Computed values

calcium magnesium vanadium fluoride (CaMg2VF8) in Cmmm, no. 65 / r2SCAN+U shifted to the HSE06 gap / static index of refraction (electronic only) 1.44 / electronic dielectric constant 2.07 / index of refraction at 589 nm 1.45 / long-wavelength birefringence 0.031 / refractive-index anisotropy at 589 nm 0.033 / Abbe coefficient 90